Computed values

orthorhombic Sc2Pd5Al intermetallic (#55) | r²SCAN | E_hull 0.0 meV per atom | E_coh per atom 4.95 eV/atom | N(EF) 0.69 per eV per atom | bare linear specific-heat coefficient γb 13.12 mJ/(mol K²) | ρ 8.54 g cm⁻³
CoPd3Al6 (P3m1) | r²SCAN | E_hull 39 meV per atom | E_coh per atom 4.54 eV/atom | N(EF) 0.31 per eV per atom | bare linear specific-heat coefficient γb 7.3 mJ/(mol K²) | ρ 5.88 g cm⁻³
L21 Rh2MnSb | r²SCAN | E_hull 61 meV per atom | E_coh per atom 4.63 eV/atom | N(EF) 0.61 per eV per atom | bare linear specific-heat coefficient γb 5.72 mJ/(mol K²) | ρ 10.25 g cm⁻³ | formation energy E_f calculated with spin–orbit coupling (SOC) -0.460 eV/atom
tetragonal titanium vanadium silicide (Ti2VSi2) (#127) | r²SCAN | E_hull 56 meV per atom | E_coh per atom 5.42 eV/atom | N(EF) 0.40 per eV per atom | bare linear specific-heat coefficient γb 4.75 mJ/(mol K²) | ρ 4.66 g cm⁻³
RhPtAuIn (Pmmm) | r²SCAN | E_hull 54 meV per atom | E_coh per atom 4.51 eV/atom | N(EF) 0.82 per eV per atom | bare linear specific-heat coefficient γb 7.76 mJ/(mol K²) | ρ 15.44 g cm⁻³ | formation energy E_f calculated with spin–orbit coupling (SOC) -0.276 eV/atom
tetragonal YRhPO (#129) | r²SCAN | E_hull 20 meV per atom | E_coh per atom 6.19 eV/atom | N(EF) 0.39 per eV per atom | bare linear specific-heat coefficient γb 3.64 mJ/(mol K²) | ρ 6.36 g cm⁻³
YCuAl11 (C2/m) | r²SCAN | E_hull 73 meV per atom | E_coh per atom 3.78 eV/atom | N(EF) 0.43 per eV per atom | bare linear specific-heat coefficient γb 13.3 mJ/(mol K²) | ρ 3.42 g cm⁻³
monoclinic Ba3Mg7Au4 intermetallic (#12) | r²SCAN | E_hull 52 meV per atom | E_coh per atom 2.74 eV/atom | N(EF) 0.61 per eV per atom | bare linear specific-heat coefficient γb 20.3 mJ/(mol K²) | ρ 6.19 g cm⁻³ | formation energy E_f calculated with spin–orbit coupling (SOC) -0.483 eV/atom
CaScIn2 (P4/mmm) | r²SCAN | E_hull 83 meV per atom | E_coh per atom 3.22 eV/atom | N(EF) 0.29 per eV per atom | bare linear specific-heat coefficient γb 2.72 mJ/(mol K²) | ρ 5.28 g cm⁻³
tetragonal Ti2NbNi intermetallic (#123) | r²SCAN | E_hull 58 meV per atom | E_coh per atom 5.27 eV/atom | N(EF) 1.11 per eV per atom | bare linear specific-heat coefficient γb 10.48 mJ/(mol K²) | ρ 6.70 g cm⁻³
tetragonal Mg4NiIr intermetallic (#123) | r²SCAN | E_hull 74 meV per atom | E_coh per atom 3.31 eV/atom | N(EF) 0.36 per eV per atom | bare linear specific-heat coefficient γb 5.10 mJ/(mol K²) | ρ 5.79 g cm⁻³ | formation energy E_f calculated with spin–orbit coupling (SOC) -0.197 eV/atom
tetragonal scandium manganese boride (ScMn2B2) (#139) | r²SCAN | E_hull 53 meV per atom | E_coh per atom 5.06 eV/atom | N(EF) 0.39 per eV per atom | bare linear specific-heat coefficient γb 4.60 mJ/(mol K²) | ρ 5.33 g cm⁻³
monoclinic calcium yttrium hafnium nitride (CaY2HfN4) (#10) | r²SCAN | E_hull 95 meV per atom | E_coh per atom 6.27 eV/atom | N(EF) 0.008 per eV per atom | bare linear specific-heat coefficient γb 0.152 mJ/(mol K²) | ρ 6.83 g cm⁻³ | formation energy E_f calculated with spin–orbit coupling (SOC) -1.792 eV/atom
monoclinic CaAu2Bi2 intermetallic (#11) | r²SCAN+rVV10 | E_hull 92 meV per atom | E_coh per atom 3.38 eV/atom | N(EF) 0.20 per eV per atom | bare linear specific-heat coefficient γb 2.35 mJ/(mol K²) | ρ 10.59 g cm⁻³ | formation energy E_f calculated with spin–orbit coupling (SOC) -0.366 eV/atom
rhombohedral calcium silver silicide (Ca4Ag3Si) (#166) | r²SCAN | E_hull 39 meV per atom | E_coh per atom 3.05 eV/atom | N(EF) 0.44 per eV per atom | bare linear specific-heat coefficient γb 8.32 mJ/(mol K²) | ρ 4.35 g cm⁻³
cubic manganese cobalt rhodium antimonide (MnCoRhSb) (#216) | r²SCAN | E_hull 49 meV per atom | E_coh per atom 4.31 eV/atom | N(EF) 0.19 per eV per atom | bare linear specific-heat coefficient γb 1.80 mJ/(mol K²) | ρ 9.58 g cm⁻³ | formation energy E_f calculated with spin–orbit coupling (SOC) -0.322 eV/atom
orthorhombic Y2Cd3Pb3 intermetallic (#47) | r²SCAN | E_hull 8 meV per atom | E_coh per atom 2.88 eV/atom | N(EF) 0.43 per eV per atom | bare linear specific-heat coefficient γb 8.08 mJ/(mol K²) | ρ 9.19 g cm⁻³ | formation energy E_f calculated with spin–orbit coupling (SOC) -0.398 eV/atom
hexagonal LaPdCu4 intermetallic (#187) | r²SCAN | E_hull 34 meV per atom | E_coh per atom 4.22 eV/atom | N(EF) 0.47 per eV per atom | bare linear specific-heat coefficient γb 6.72 mJ/(mol K²) | ρ 8.57 g cm⁻³
orthorhombic MnIr5 intermetallic (#65) | r²SCAN | E_hull 22 meV per atom | E_coh per atom 6.63 eV/atom | N(EF) 0.74 per eV per atom | bare linear specific-heat coefficient γb 10.38 mJ/(mol K²) | ρ 20.05 g cm⁻³ | formation energy E_f calculated with spin–orbit coupling (SOC) -0.163 eV/atom
Ca2MgAu2 (P4/mbm) | r²SCAN | E_hull 39 meV per atom | E_coh per atom 3.26 eV/atom | N(EF) 0.52 per eV per atom | bare linear specific-heat coefficient γb 6.10 mJ/(mol K²) | ρ 6.76 g cm⁻³ | formation energy E_f calculated with spin–orbit coupling (SOC) -0.720 eV/atom
monoclinic Ba3Cu2Ga2 intermetallic (#12) | r²SCAN | E_hull 88 meV per atom | E_coh per atom 3.01 eV/atom | N(EF) 0.62 per eV per atom | bare linear specific-heat coefficient γb 10.29 mJ/(mol K²) | ρ 5.25 g cm⁻³
orthorhombic ordered Pd2Sb0.5As0.5 (#36) | r²SCAN | E_hull 31 meV per atom | E_coh per atom 4.02 eV/atom | N(EF) 0.27 per eV per atom | bare linear specific-heat coefficient γb 1.89 mJ/(mol K²) | ρ 10.39 g cm⁻³ | formation energy E_f calculated with spin–orbit coupling (SOC) -0.380 eV/atom
tetragonal manganese nitride (Mn2N) (#136) | r²SCAN | E_hull 5 meV per atom | E_coh per atom 4.24 eV/atom | N(EF) 0.29 per eV per atom | bare linear specific-heat coefficient γb 2.04 mJ/(mol K²) | ρ 6.03 g cm⁻³; vs observed: Mn2N (phase not stated): density 6.572 g/cm³ (X-ray density)
hexagonal scandium ruthenium gallium germanide (Sc3RuGa3Ge2) (#189) | r²SCAN | E_hull 0.0 meV per atom | E_coh per atom 4.62 eV/atom | N(EF) 0.25 per eV per atom | bare linear specific-heat coefficient γb 5.22 mJ/(mol K²) | ρ 6.28 g cm⁻³